orthorhombic Y3BiO6 (Cmc21, #36)
functional: DFT (r2SCAN)
largest electrons' part of the Pockels coefficient: 3.79 pm/V

rhombohedral Ba3In4O9 (R32, #155)
functional: DFT (r2SCAN)
largest electrons' part of the Pockels coefficient: 0.09 pm/V

Pb2ZrTiO6 (I4mm)
functional: DFT (r2SCAN)
largest electrons' part of the Pockels coefficient: 1.54 pm/V

orthorhombic Sc3VO7 (C2221, #20)
functional: DFT (r2SCAN)
largest electrons' part of the Pockels coefficient: 0.33 pm/V